Simulation summary

We ran DFT-r2SCAN on Ag<sub>4</sub>SiGeS<sub>6</sub> (space group Cm) (4 GPa) and found that its directionally averaged hole effective mass (harmonic mean) is 0.901 mₑ. We ran r2SCAN+U on CaCoTi2O6 (space group P42/nmc) and found that its shear modulus μ is 117 GPa and its Young's modulus E is 297 GPa. We ran DFT-r2SCAN on Li<sub>2</sub>Nb<sub>2</sub>SeS<sub>3</sub> (space group P3m1) (calculated at 600 K) and found that its κ<sub>lat</sub> (a axis) is 6.3 W m-1 K-1, its LTC along the b-axis is 6.3 W m-1 K-1 and its c-axis lattice thermal conductivity is 0.72 W m-1 K-1. We ran DFT-r2SCAN on Ta<sub>2</sub>NiGe (space group P-1) and found that its L* is 76, its CIE a* is 2, its b* is 2 and its metric chroma C*<sub>ab</sub> is 3. We ran DFT-r2SCAN on MgAs<sub>4</sub> (space group P4<sub>1</sub>2<sub>1</sub>2) (calculated at 600 K) and found that its κ<sub>lat</sub> (a axis) is 1.6 W m-1 K-1, its LTC along the b-axis is 1.6 W m-1 K-1 and its c-axis lattice thermal conductivity is 1.3 W m-1 K-1. We ran DFT-r2SCAN on the (10-10) CoSn surface (space group P6/mmm) and found that its E<sub>vac</sub> − E<sub>F</sub> is 4.35 eV. When CuInSiSe4 (space group I-4) is calculated with r2SCAN+rVV10, the electron density-of-states effective mass is 0.22 mₑ, the 300 K effective density of conduction-band states N<sub>C</sub> is 2.5e+18 per cm³, the E<sub>CB2</sub> − E<sub>CB1</sub> is 1.21 eV, the effective mass of holes is 1.0 mₑ, the valence-band density-of-states effective mass is 1.8 mₑ and the effective DOS N<sub>v</sub> (T = 300 K) is 6.1e+19 per cm³. When AgFeGe2O6 (space group C2/c) (temperature: 300) is calculated with Boltzmann equation in the hybrid HSE06 (remark: without scattering by spins), the average lattice thermal conductivity at 300 K from the Boltzmann transport equation (HSE06) is 2.18 W m-1 K-1, the HSE06 Boltzmann-transport lattice thermal conductivity κ<sub>l</sub> along the poorest-conducting direction at 300 K is 1.99 W m-1 K-1 and the κ<sub>ph</sub> anisotropy ratio (max/min, 300 K, HSE06-BTE) is 1.26. We ran DFT-r2SCAN on MnFe2Si (space group P4/mmm) and found that its calculated band gap is 0.00 eV. We ran DFT-r2SCAN on Cu<sub>2</sub>Nb<sub>8</sub>O<sub>21</sub> (space group C2/m) and found that its pressure derivative of the band gap is 6.8 meV/GPa, its calculated ∂E<sub>g</sub>/∂(ln V) is -1.54 eV, its calculated a<sub>V</sub> (lowest direct gap) is -1.40 eV and its bulk modulus under hydrostatic loading is 225 GPa. When ilmenite-type calcium metaplumbate is calculated with DFT-r2SCAN, the formation energy per atom is -1.97 eV atom⁻¹. We ran DFT-r2SCAN on YZnAsO (space group P4/nmm) and found that its minimum optical phonon frequency ω<sub>min</sub> at the Γ point (imaginary modes negative) is 52.25 cm⁻¹, its Tr(κ<sub>L</sub>)/3 at 300 K is 5.437 W m-1 K-1, its κ<sub>L</sub> perpendicular to c at 300 K is 6.640 W m-1 K-1 and its mean κ<sub>lat</sub> of the monoisotopic crystal at T = 300 K is 5.469 W m-1 K-1. We ran MACE-MPA-0 (machine-learned potential) on RbCsO<sub>6</sub> (space group Cmmm) (remark: doubtful: it relaxed to a cell whose proportions differ from the given one's by over 8%) and found that its bulk modulus B<sub>0</sub> is 15 GPa. When CuIn<sub>5</sub>Se<sub>8</sub> (space group F-43m) is calculated with r2SCAN+rVV10, the shear modulus μ is 21.0 GPa, the Young's modulus E is 56.9 GPa, the Poisson's ratio is 0.36, the D<sub>calc</sub> is 5.99 g/cm3, the bulk modulus under hydrostatic loading is 65.4 GPa and the A<sub>U</sub> is 2.3. We ran DFT-r2SCAN on Na<sub>4</sub>YPu<sub>3</sub>S<sub>8</sub> (space group R-3m) and found that its calculated band gap is 0.77 eV. We ran r2SCAN+rVV10 on K3TlSnO2F4 (space group Aea2) and found that its calculated band gap is 3.11 eV. We ran DFT-r2SCAN on a neutral Rh vacancy in La<sub>2</sub>MnRh<sub>3</sub>Ge<sub>4</sub> (space group P-4m2) (Rh-rich chemical potential, lattice site 1c, frac. coords. [0.5, 0.5, 0.5]) and found that its defect formation energy is 1.76 eV. We ran DFT-r2SCAN on LaTaAsO (space group P4/nmm) and found that its ρλ figure of merit along the worst transport axis is 149 ×10⁻¹⁶ Ω m² and its degree of transport spin polarisation is -1 %. When BiAlV<sub>2</sub>O<sub>8</sub> (space group P-3m1) is calculated with DFT-r2SCAN, the V<sub>zz</sub> at the Bi nucleus is -38.8 ×10²¹ V/m², the asymmetry parameter of the electric field gradient at Bi is 0.00, the absolute value of the nuclear quadrupole coupling constant of bismuth is 396 MHz, the highest nuclear quadrupole resonance frequency of bismuth is 66.1 MHz, the V<sub>zz</sub> at the Al nucleus is -0.58 ×10²¹ V/m² and the asymmetry parameter of the electric field gradient at Al is 0.00. When PdPt<sub>4</sub>Cu<sub>4</sub> (space group I4/mmm) is calculated with DFT-r2SCAN, the Pd 4d partial density of states at the Fermi level per eV per Pd atom is 0.41, the Pt 5d partial density of states at the Fermi level per eV per Pt atom is 0.74 and the Cu 3d partial density of states at the Fermi level per eV per Cu atom is 0.20. We ran r2SCAN+U on BaMnGaF7 (space group C2/c) and found that its mean-field transition temperature T<sub>MF</sub> is 25 K and its paramagnetic Curie temperature θ<sub>p</sub> is -25 K. We ran DFT-r2SCAN on Ba4Pd2Zn (space group Cm) and found that its n(Ba 5p) per atom summed over filled states is 6.0, its DOS-weighted average of E − E<sub>F</sub> over occupied Ba 5p states is -14.33 eV, its n(Pd 4d) per atom summed over filled states is 9.7, its DOS-weighted average of E − E<sub>F</sub> over occupied Pd 4d states is -2.78 eV, its n(Zn 3d) per atom summed over filled states is 10 and its DOS-weighted average of E − E<sub>F</sub> over occupied Zn 3d states is -7.41 eV. When Ba6NaCd2In3 (space group Immm) (+2% biaxial strain in the (010) plane, other dimensions held) is calculated with DFT-r2SCAN, the minimum optical phonon frequency ω<sub>min</sub> at the Γ point (imaginary modes negative) is 25.55 cm⁻¹. When electrons in Ba2CaUO6 (space group P21/c) is calculated with r2SCAN + spin-orbit coupling (remark: The undoped crystal's own electrons and holes change the coefficient by 10 μV/K or more up to 10¹⁸ per cm³ at 900 K, and the second set's often at heavier doping and lower temperature too. Those values hang on the gap, and on giving electrons and holes the same relaxation time. r2SCAN usually makes a gap too narrow. HSE06 gives these bands a gap of 3.81 eV; The electrons are so heavy that they may hop rather than move in bands, which the calculation assumes), the peak relaxation-time-normalized power factor at 300 K is 0.19 ×10¹⁰ W/(m K² s), the peak relaxation-time-normalized power factor at 600 K is 0.096 ×10¹⁰ W/(m K² s) and the peak relaxation-time-normalized power factor at 900 K is 0.065 ×10¹⁰ W/(m K² s).